We ran DFT (r2SCAN) on erbium orthoborate (C2/c) and found that its mean Bader basin volume (Er) is 12.3 Å³, its mean Bader basin volume (B) is 1.2 Å³ and its mean Bader basin volume (O) is 13.2 Å³.
We ran HSE06 with r²SCAN's spin-orbit shift on GaS/GaSe bilayer and found that its calculated lower sheet's gap is 2.98 eV and its calculated upper sheet's gap is 3.30 eV.
When Fr2AgMoCl6 (Fm-3m) is calculated with r²SCAN+U+rVV10, the energy of formation is -1.62 eV per atom.
When GaNd5Te4 (I4/m) is calculated with r²SCAN+rVV10, the energy of formation is -1.55 eV per atom.
We ran DFT (r2SCAN) on RuZr2Y (Immm) and found that its states at the Fermi level per eV per atom of its element (Y 4d) is 0.33, its states at the Fermi level per eV per atom of its element (Zr 4d) is 0.78 and its states at the Fermi level per eV per atom of its element (Ru 4d) is 0.25.
We ran PBEsol+SOC on Ni6CrSb (P4/mmm) and found that its density of states within about 0.2 eV of the Fermi level is 1.041 states/eV per atom, its largest spin moment on one atom is 2.098 μB and its largest orbital moment on one atom, in size is 0.018 μB.
When Au6Ag5 (C2/m) is calculated with DFT (r2SCAN), the mean Bader charge (Ag) is 0.20 e and the mean Bader charge (Au) is -0.17 e.
When Al2InN2P (P3m1) is calculated with PET-OMAD-S (machine-learned potential), the shear modulus (Hill average) is 48.27 GPa, the Young's modulus (Hill average) is 127.7 GPa, the elastic constant C11 is 178.1 GPa, the elastic constant C12 is 84.46 GPa, the elastic constant C13 is 78.29 GPa and the elastic constant C33 is 255.4 GPa.